First-principles data

Au4Zn (No. 139) by MACE-MPA-0 (machine-learned potential) → unit-cell volume 173.6 Å³, number of atoms in the cell 10
B1 TlCl by AM05 → cell volume 266.6 Å³, number of atoms in the cell 8, volume per atom 33.32 Å³
ZrSe2 (No. 186) by r2SCAN+D3(BJ) → volume of the conventional unit cell (6 atoms) 155.4 Å³, volume per atom 25.90 Å³
TiMo2 (P-3m1) by MACE-MPA-0 (machine-learned potential) → cell volume V (Z = 1) 47.52 Å³
Hf4CuGeN2 (No. 187) by GGA-PBEsol → cell volume 117.9 Å³, number of atoms in the cell 8
CaBi2HfO6 (No. 146) by r2SCAN meta-GGA → volume of the conventional unit cell (hexagonal axes) 446.9 Å³, number of atoms in the cell 30
Mg2SnZn2O5 (No. 160) by GGA-PBEsol → unit cell volume (hexagonal axes) 385.5 Å³, number of atoms in the cell 30
Cs2CdTiO4 (No. 82) by MACE-MPA-0 (machine-learned potential) → volume of the conventional unit cell (Z = 2) 342.0 Å³, volume per atom 21.38 Å³
ScZrRuCu (No. 216) by GGA-PBEsol → cell volume V 265.0 Å³, number of atoms in the cell 16
Zn5AlV5O17(CO4) (No. 1) by r2SCANh → volume of the conventional unit cell (33 atoms) 374.6 Å³
WMo2Cr (No. 123) by GGA-PBEsol → volume of the conventional unit cell 57.83 Å³, number of formula units Z 1
Ba2Sr3Sn4 (No. 14) by r2SCAN meta-GGA → cell volume (Z = 2) 694.1 Å³